Calculations on Al6 Ba1 Pt1 (P4/mmm, tetragonal) with r²SCAN yield an E_above_hull of 1 meV per atom, a crystal binding energy relative to isolated atoms of 4.19 eV per atom, a DOS at E_F of 0.25 per eV per atom, a γ_band of 4.80 mJ/(mol K²), a calculated density of 4.95 g/cm³ and a formation energy with SOC of -0.532 eV per atom.